DFT results

r²SCAN+rVV10 with HSE06 band edges run on CuTe(001) contact to cubic CdSe(110) (remark: this method failed a lab check: a barrier's change between two metals on one substrate) finished: φBn = 0.23 eV, φBp = 1.16 eV